Simulation summary

Calculations on KBa2RhH8 (space group P-3m1) with r2SCAN meta-GGA yield a mean net atomic charge of K from Bader analysis of 0.81 e, a mean net atomic charge of Ba from Bader analysis of 1.49 e, a mean net atomic charge of Rh from Bader analysis of 0.08 e and a mean net atomic charge of H from Bader analysis of -0.48 e. Calculations on CaLaRhPt (space group Amm2) with r2SCAN meta-GGA yield a mean net atomic charge of Ca from Bader analysis of 1.35 e, a mean net atomic charge of La from Bader analysis of 1.37 e, a mean net atomic charge of Rh from Bader analysis of -1.26 e and a mean net atomic charge of Pt from Bader analysis of -1.46 e. Calculations on RbCaPuBr6 (space group P-31c) with r²SCAN+U yield a mean net atomic charge of Rb from Bader analysis of 0.88 e, a mean net atomic charge of Ca from Bader analysis of 1.57 e, a mean net atomic charge of Pu from Bader analysis of 1.96 e and a mean net atomic charge of Br from Bader analysis of -0.74 e. With r²SCAN+rVV10, we obtain for C8H6N2 (space group P2_12_12_1) a mean net atomic charge of C from Bader analysis of 0.26 e, a mean net atomic charge of H from Bader analysis of 0.08 e and a mean net atomic charge of N from Bader analysis of -1.26 e. Calculations on SrNi3Si2 (space group P6_3/mmc) with r2SCAN meta-GGA yield a mean net atomic charge of Sr from Bader analysis of 1.36 e, a mean net atomic charge of Ni from Bader analysis of -0.49 e and a mean net atomic charge of Si from Bader analysis of 0.06 e. With r2SCAN meta-GGA, we obtain for ZnP3 (space group Pmmn) a mean net atomic charge of Zn from Bader analysis of 0.67 e and a mean net atomic charge of P from Bader analysis of -0.22 e. With r2SCAN meta-GGA, we obtain for Pd5Ge3 (space group C2/c) a mean net atomic charge of Pd from Bader analysis of -0.25 e and a mean net atomic charge of Ge from Bader analysis of 0.42 e. Calculations on C10H11NO4S (space group P-1) with r²SCAN+rVV10 yield a mean net atomic charge of C from Bader analysis of 0.18 e, a mean net atomic charge of H from Bader analysis of 0.12 e, a mean net atomic charge of O from Bader analysis of -0.87 e, a mean net atomic charge of N from Bader analysis of 0.36 e and a mean net atomic charge of S from Bader analysis of 0.03 e. With r2SCAN meta-GGA, we obtain for ScPdGa (space group P6_3/mmc) a mean net atomic charge of Sc from Bader analysis of 1.58 e, a mean net atomic charge of Pd from Bader analysis of -1.32 e and a mean net atomic charge of Ga from Bader analysis of -0.26 e. Calculations on Rb2LiBP2 (space group C2/m) with r²SCAN+rVV10 yield a mean net atomic charge of Rb from Bader analysis of 0.77 e, a mean net atomic charge of Li from Bader analysis of 0.88 e, a mean net atomic charge of B from Bader analysis of -1.09 e and a mean net atomic charge of P from Bader analysis of -0.66 e. Calculations on Ni(VO)2(PO4)2 (space group P2_1/c) with r²SCAN+U yield a mean net atomic charge of Ni from Bader analysis of 1.42 e, a mean net atomic charge of V from Bader analysis of 2.24 e, a mean net atomic charge of P from Bader analysis of 3.90 e and a mean net atomic charge of O from Bader analysis of -1.37 e. Calculations on Y2Cu3Si (space group Fmmm) with r2SCAN meta-GGA yield a mean net atomic charge of Y from Bader analysis of 1.72 e, a mean net atomic charge of Cu from Bader analysis of -0.80 e and a mean net atomic charge of Si from Bader analysis of -1.05 e. With r2SCAN meta-GGA, we obtain for LuMg3Rh4 (space group R-3m) a mean net atomic charge of Lu from Bader analysis of 1.49 e, a mean net atomic charge of Mg from Bader analysis of 1.58 e and a mean net atomic charge of Rh from Bader analysis of -1.56 e. With r²SCAN+rVV10, we obtain for C22H10F8 (space group P2_1/c) a mean net atomic charge of C from Bader analysis of 0.22 e, a mean net atomic charge of H from Bader analysis of 0.06 e and a mean net atomic charge of F from Bader analysis of -0.67 e. Calculations on Ca2Pt6Sb (space group C2/m) with r2SCAN meta-GGA yield a mean net atomic charge of Ca from Bader analysis of 1.44 e, a mean net atomic charge of Pt from Bader analysis of -0.60 e and a mean net atomic charge of Sb from Bader analysis of 0.72 e. With r2SCAN meta-GGA, we obtain for Pt3Cu4Zn (space group Immm) a mean net atomic charge of Pt from Bader analysis of -0.58 e, a mean net atomic charge of Cu from Bader analysis of 0.26 e and a mean net atomic charge of Zn from Bader analysis of 0.69 e. Calculations on Na2NpPuS4 (space group P2/m) with r2SCAN meta-GGA yield a mean net atomic charge of Na from Bader analysis of 0.87 e, a mean net atomic charge of Np from Bader analysis of 1.88 e, a mean net atomic charge of Pu from Bader analysis of 1.80 e and a mean net atomic charge of S from Bader analysis of -1.35 e. Calculations on CuMnSbS4 (space group Imma) with r2SCAN meta-GGA yield a mean net atomic charge of Cu from Bader analysis of 0.62 e, a mean net atomic charge of Mn from Bader analysis of 1.31 e, a mean net atomic charge of Sb from Bader analysis of 1.50 e and a mean net atomic charge of S from Bader analysis of -0.86 e. Calculations on ScHf2Zr3 (space group P-62m) with r2SCAN meta-GGA yield a mean net atomic charge of Sc from Bader analysis of 1.22 e, a mean net atomic charge of Hf from Bader analysis of -0.63 e and a mean net atomic charge of Zr from Bader analysis of 0.04 e. With r²SCAN+rVV10, we obtain for CrH2C4PO4 (space group Cmce) a mean net atomic charge of Cr from Bader analysis of 1.13 e, a mean net atomic charge of H from Bader analysis of -0.50 e, a mean net atomic charge of C from Bader analysis of 0.93 e, a mean net atomic charge of P from Bader analysis of 0.94 e and a mean net atomic charge of O from Bader analysis of -1.20 e. Calculations on Sc2Ru5ZnB2 (space group P4/mbm) with r2SCAN meta-GGA yield a mean net atomic charge of Sc from Bader analysis of 1.59 e, a mean net atomic charge of Ru from Bader analysis of -0.52 e, a mean net atomic charge of Zn from Bader analysis of 0.08 e and a mean net atomic charge of B from Bader analysis of -0.33 e. With r2SCAN meta-GGA, we obtain for ScRu2Al10 (space group Cmcm) a mean net atomic charge of Sc from Bader analysis of 1.53 e, a mean net atomic charge of Ru from Bader analysis of -5.74 e and a mean net atomic charge of Al from Bader analysis of 1.00 e. With r2SCAN meta-GGA, we obtain for HoPt2In (space group P6_3/mmc) a mean net atomic charge of Ho from Bader analysis of 1.74 e, a mean net atomic charge of Pt from Bader analysis of -1.19 e and a mean net atomic charge of In from Bader analysis of 0.65 e. Calculations on Nb14WGe (space group Cmmm) with r2SCAN meta-GGA yield a mean net atomic charge of Nb from Bader analysis of 0.14 e, a mean net atomic charge of W from Bader analysis of -0.89 e and a mean net atomic charge of Ge from Bader analysis of -1.10 e.